At the r²SCAN level, ULi3N3 (Pm-3m) shows a field gradient Vzz (Li) of 0.45 ×10²¹ V/m², a field gradient's asymmetry (Li) of 0.00, a quadrupole coupling size (Li) of 0.436 MHz, a highest NQR line (Li) of 0.218 MHz, a field gradient Vzz (U) of 0.00 ×10²¹ V/m² and a field gradient Vzz (N) of -1.76 ×10²¹ V/m².

According to r²SCAN, RhZr4Si (P4/mcc) has a field gradient Vzz (Si) of 4.85 ×10²¹ V/m² and a field gradient's asymmetry (Si) of 0.00.

At the r²SCAN level, InAg3Sr3 (C2/m) shows a field gradient Vzz (In) of -8.49 ×10²¹ V/m², a field gradient's asymmetry (In) of 0.89, a quadrupole coupling size (In) of 159 MHz and a highest NQR line (In) of 24.6 MHz.

According to r2SCAN+U, RaMnS2O8 (C2/m) has a field gradient Vzz (S) of -0.66 ×10²¹ V/m², a field gradient's asymmetry (S) of 0.14, a quadrupole coupling size (S) of 1.10 MHz and a highest NQR line (S) of 0.553 MHz.

At the r2SCAN+U+rVV10 level, MnTlBr2Cl (P4/mmm) shows a field gradient Vzz (Tl) of -2.20 ×10²¹ V/m², a field gradient's asymmetry (Tl) of 0.00, a field gradient Vzz (Mn) of -2.21 ×10²¹ V/m², a field gradient's asymmetry (Mn) of 0.00, a quadrupole coupling size (Mn) of 17.7 MHz and a highest NQR line (Mn) of 5.30 MHz.

At the r²SCAN level, IrRhLaGe2 (P4/nmm) shows a field gradient Vzz (La) of 5.37 ×10²¹ V/m², a field gradient's asymmetry (La) of 0.00, a quadrupole coupling size (La) of 26.7 MHz, a highest NQR line (La) of 5.73 MHz and a field gradient's asymmetry (Rh) of 0.00.

According to r2SCAN+U, PtMnTeO6 (P-31c) has a field gradient Vzz (O) of -14.7 ×10²¹ V/m², a field gradient's asymmetry (O) of 0.37, a quadrupole coupling size (O) of 9.08 MHz and a highest NQR line (O) of 2.65 MHz.

At the r²SCAN level, ScTiAu4 (P4/mmm) shows a field gradient Vzz (Sc) of -0.13 ×10²¹ V/m², a field gradient's asymmetry (Sc) of 0.00, a quadrupole coupling size (Sc) of 0.679 MHz, a highest NQR line (Sc) of 0.146 MHz, a field gradient Vzz (Ti) of 0.61 ×10²¹ V/m² and a field gradient's asymmetry (Ti) of 0.00.

At the r2SCAN+rVV10 level, Nb3SBr6Cl (P3m1) shows a field gradient Vzz (Nb) of -9.97 ×10²¹ V/m², a field gradient's asymmetry (Nb) of 0.02, a quadrupole coupling size (Nb) of 77.1 MHz, a highest NQR line (Nb) of 12.9 MHz, a field gradient Vzz (S) of -2.10 ×10²¹ V/m² and a field gradient's asymmetry (S) of 0.00.

At the r2SCAN+rVV10 level, MoRb2S3 (P-1) shows a field gradient Vzz (Mo) of -5.60 ×10²¹ V/m², a field gradient's asymmetry (Mo) of 0.40, a quadrupole coupling size (Mo) of 2.98 MHz and a highest NQR line (Mo) of 0.868 MHz.

According to r²SCAN, Ag5BS4 (Pmmn) has a field gradient Vzz (B) of -0.17 ×10²¹ V/m², a field gradient's asymmetry (B) of 0.23, a quadrupole coupling size (B) of 0.165 MHz and a highest NQR line (B) of 0.083 MHz.

At the r²SCAN level, Ni9CrZr2 (P4/mmm) shows a field gradient Vzz (Zr) of -0.01 ×10²¹ V/m², a field gradient Vzz (Cr) of -0.09 ×10²¹ V/m², a field gradient's asymmetry (Cr) of 0.00, a quadrupole coupling size (Cr) of 0.333 MHz and a highest NQR line (Cr) of 0.167 MHz.

At the r²SCAN level, Ag4Sc5Si6 (Immm) shows a field gradient Vzz (Ag) of -2.85 ×10²¹ V/m² and a field gradient's asymmetry (Ag) of 0.81.

According to r2SCAN+rVV10, Fr2NaCmI6 (Fm-3m) has a field gradient Vzz (Fr) of 0.00 ×10²¹ V/m², a field gradient Vzz (Na) of 0.00 ×10²¹ V/m², a field gradient Vzz (Cm) of 0.00 ×10²¹ V/m², a field gradient Vzz (I) of 11.7 ×10²¹ V/m², a field gradient's asymmetry (I) of 0.00 and a quadrupole coupling size (I) of 195 MHz.

According to r²SCAN, AgPt7 (Fm-3m) has a field gradient Vzz (Ag) of 0.00 ×10²¹ V/m².

At the r²SCAN level, NiZr5As3 (P6_3/mcm) shows a field gradient Vzz (Ni) of 3.96 ×10²¹ V/m², a field gradient's asymmetry (Ni) of 0.00, a quadrupole coupling size (Ni) of 15.5 MHz, a highest NQR line (Ni) of 7.75 MHz, a field gradient Vzz (As) of 2.25 ×10²¹ V/m² and a field gradient's asymmetry (As) of 0.06.

According to r2SCAN+rVV10, RaRb2Br4 (I-42d) has a field gradient Vzz (Rb) of -1.17 ×10²¹ V/m², a field gradient's asymmetry (Rb) of 0.57, a quadrupole coupling size (Rb) of 3.77 MHz, a highest NQR line (Rb) of 1.98 MHz, a field gradient Vzz (Ra) of 7.53 ×10²¹ V/m² and a field gradient's asymmetry (Ra) of 0.00.

At the r²SCAN level, V5ZnAl4 (P4/mmm) shows a field gradient Vzz (Zn) of -5.69 ×10²¹ V/m², a field gradient's asymmetry (Zn) of 0.00, a quadrupole coupling size (Zn) of 16.8 MHz and a highest NQR line (Zn) of 5.03 MHz.

According to r²SCAN, Ga2PtY5 (I4/mcm) has a field gradient Vzz (Ga) of 2.84 ×10²¹ V/m², a field gradient's asymmetry (Ga) of 0.89, a quadrupole coupling size (Ga) of 11.7 MHz and a highest NQR line (Ga) of 6.60 MHz.

According to r²SCAN, In2Pd3Zr (P-3m1) has a field gradient Vzz (Zr) of 0.84 ×10²¹ V/m², a field gradient's asymmetry (Zr) of 0.00, a quadrupole coupling size (Zr) of 3.56 MHz and a highest NQR line (Zr) of 1.07 MHz.

At the r2SCAN+rVV10 level, AgCs2ICl4 (Imma) shows a field gradient Vzz (Ag) of -18.2 ×10²¹ V/m², a field gradient's asymmetry (Ag) of 0.22, a field gradient Vzz (I) of 192 ×10²¹ V/m², a field gradient's asymmetry (I) of 0.01, a quadrupole coupling size (I) of 3200 MHz and a highest NQR line (I) of 960 MHz.

According to r2SCAN+rVV10, CsAgMnTe3 (P21/m) has a field gradient Vzz (Mn) of -1.16 ×10²¹ V/m², a field gradient's asymmetry (Mn) of 0.58, a quadrupole coupling size (Mn) of 9.28 MHz and a highest NQR line (Mn) of 2.63 MHz.

At the r²SCAN level, spinel Sc2MnS4 shows a field gradient Vzz (Mn) of 0.006 ×10²¹ V/m², a field gradient's asymmetry (Mn) of 0.70, a quadrupole coupling size (Mn) of 0.044 MHz, a highest NQR line (Mn) of 0.012 MHz, a field gradient Vzz (Sc) of 0.155 ×10²¹ V/m² and a field gradient's asymmetry (Sc) of 0.02.

At the r2SCAN+U level, FeTaO4 (C2/m) shows a field gradient Vzz (Fe) of 1.59 ×10²¹ V/m², a field gradient's asymmetry (Fe) of 0.15, a field gradient Vzz (Ta) of -4.26 ×10²¹ V/m², a field gradient's asymmetry (Ta) of 0.90, a quadrupole coupling size (Ta) of 326 MHz and a highest NQR line (Ta) of 63.9 MHz.